Ga5 Mn2 Ti1 [I4/mmm, #139]
functional: phonons alone in PBEsol, with the spins held in order, at 300 K
electron mean free path due to electron-phonon scattering at 300 K: 7.9 nm
ρph(300 K): 29.24 micro-ohm cm

Ag2 B4 Zr3 [R-3m, #166]
functional: r2SCAN
V/N: 13.5 A^3/atom

GeSe [R3m]
functional: r2SCAN
electron band mass: 0.24 m0

Ag1 As1 Cl6 K1 [C2, #5]
functional: WC
remark: doubtful: it includes the strain energy of another functional's geometry
enthalpy of formation: -0.88 eV atom⁻¹